Q: What does r2SCAN give for orthorhombic V3GaC (space group Cmcm, orthorhombic)?
A: The density of electronic states at εF is 0.54 per eV per atom.

Q: What does r2SCAN give for monoclinic Sc3CoSn3 (space group C2/m, monoclinic)?
A: The density of electronic states at εF is 0.63 per eV per atom.

Q: What does r2SCAN give for rhombohedral Zr2Fe3Co (space group R-3m, rhombohedral)?
A: The density of electronic states at εF is 0.70 per eV per atom.

Task: estimate the r2SCAN result for Pd6Ga2P (space group P-62m).
Answer: density of electronic states at εF 0.33 per eV per atom

Q: What does r2SCAN give for orthorhombic Y3Mg2C (space group Cmmm, orthorhombic)?
A: The density of electronic states at εF is 0.63 per eV per atom.

Q: What does r2SCAN+rVV10 give for BaLa5S6 (space group C2/m)?
A: The density of electronic states at εF is 0.48 per eV per atom.

Q: What does r2SCAN give for tetragonal BaCaMg (space group P4/nmm, tetragonal)?
A: The density of electronic states at εF is 0.86 per eV per atom.

Task: estimate the r2SCAN result for tetragonal La2Rh4Sb3Te (space group P-4m2, tetragonal).
Answer: density of electronic states at εF 0.66 per eV per atom

Q: What does r2SCAN give for Cu3Zn2Al (space group Cmmm)?
A: The density of electronic states at εF is 0.20 per eV per atom.

Q: What does r2SCAN+rVV10 give for monoclinic Ba4TeI4 (space group C2/m, monoclinic)?
A: The density of electronic states at εF is 0.45 per eV per atom.

Q: What does r2SCAN give for tetragonal Ti3NbPd2 (space group P4/mmm, tetragonal)?
A: The density of electronic states at εF is 1.16 per eV per atom.

Task: estimate the r2SCAN result for orthorhombic ordered Sr0.5Ca0.5PdGa2 (space group Amm2, orthorhombic).
Answer: density of electronic states at εF 0.44 per eV per atom